{"compound": "C6H4ClNO", "space_group": "P21", "system": "(100) in-plane biaxial strain of +1%", "method": "rVV10", "remark": "doubtful", "mean electron effective mass [m_e]": 2.58}
{"compound": "Zn4LaSr3", "space_group": "P4/mmm", "method": "r2SCAN", "theoretical band gap [eV]": 0.00}
{"compound": "MgAgCsTe2", "space_group": "I-4m2", "method": "r2SCAN+rVV10 shifted to the HSE06 gap", "theoretical onset above band gap [eV]": 0.07, "onset of direct absorption at 10 per μm [eV]": 3.45, "direct absorption at 589 nm [per μm]": 0.00, "efficiency of an ideal solar cell 0.5 μm thick by direct absorption [%]": 9.7}
{"compound": "AuZnCuF6", "space_group": "C2/c", "method": "r2SCAN", "field gradient Vzz (Cu) [×10²¹ V/m²]": -19.4, "field gradient's asymmetry (Cu)": 0.05, "quadrupole coupling size (Cu) [MHz]": 103, "highest NQR line (Cu) [MHz]": 51.6, "field gradient Vzz (Zn) [×10²¹ V/m²]": 5.18, "field gradient's asymmetry (Zn)": 0.34}
{"compound": "NiCo5Ru4", "space_group": "P-6m2", "method": "MS-B86bl", "density of states within about 0.2 eV of the Fermi level [states/eV per atom]": 0.892, "spin polarisation near the Fermi level [%]": -14.42, "largest spin moment on one atom [μB]": 1.829}
{"compound": "ZnPd3Ca2Ge4", "space_group": "P-4m2", "method": "r2SCAN", "states at the Fermi level per eV per atom of its element (Ca 3d)": 0.32, "states at the Fermi level per eV per atom of its element (Pd 4d)": 0.28, "states at the Fermi level per eV per atom of its element (Zn 3d)": 0.018, "states at the Fermi level per eV per atom of its element (Ge 4s)": 0.068, "states at the Fermi level per eV per atom of its element (Ge 4p)": 0.50}
{"compound": "RhSi(110)/ZnF2(110), lattice match 2", "method": "r2SCAN+rVV10", "remark": "this method failed a lab check: work of separation", "work of separation [J/m²]": 0.745}
{"compound": "MnTe", "space_group": "F-43m", "method": "r2SCAN", "density [g/cm³]": 4.83, "energy above competing phases [meV/atom]": 21, "cohesive energy [eV/atom]": 3.34, "experiment": "MnTe (P63/mmc): cohesive energy = 585 kJ/mol, or 3.03 eV per atom (heats of formation); MnTe (hexagonal, P63/mmc): density = 6 g/cm³ (298 K)"}
{"compound": "γ-TeO2", "system": "Cl substituting for O (Cl_O), Wyckoff position 4a at (0.17, 0.25, 0.22), chemical potentials most favourable to the defect", "method": "r2SCAN with HSE06 band edges", "formation energy with Fermi level in mid gap [eV]": 1.10}
{"compound": "Hg3CaCl8", "space_group": "Cm", "method": "r2SCAN+rVV10", "field gradient Vzz (Ca) [×10²¹ V/m²]": -2.67, "field gradient's asymmetry (Ca)": 0.75, "quadrupole coupling size (Ca) [MHz]": 2.64, "highest NQR line (Ca) [MHz]": 0.531}
{"compound": "W2V2Ti", "space_group": "P21/m", "method": "r2SCAN", "elastic constant (C11) [GPa]": 291, "elastic constant (C12) [GPa]": 144, "elastic constant (C13) [GPa]": 141, "elastic constant (C22) [GPa]": 260, "elastic constant (C23) [GPa]": 160, "elastic constant (C33) [GPa]": 283}
{"compound": "Ba3Ge2B6O16", "space_group": "P-1", "method": "r2SCAN", "electron mass (at 9° from a) [m_e]": 0.60, "electron mass (at 7° from the normal to the ab plane) [m_e]": 0.66, "electron mass (at 7° from b) [m_e]": 0.78}
{"compound": "Ru2SiB2", "space_group": "I4/mmm", "method": "r2SCAN", "resistivity times mean free path along worst axis [×10⁻¹⁶ Ω m²]": 41.7}
{"compound": "21R hexagonal perovskite Mn5Ca2Ba7O20", "method": "r2SCAN+U", "remark": "has imaginary modes; without LO-TO splitting", "highest zone-center phonon frequency [cm-1]": 882}
{"compound": "Sn4Cu4YLa", "space_group": "P4mm", "method": "r2SCAN", "states at Fermi level with spin-orbit coupling [per eV per atom]": 0.32}
{"compound": "ordered In0.75Ga0.25P", "space_group": "P3m1", "method": "HSE06", "formation energy [eV/atom]": -0.35}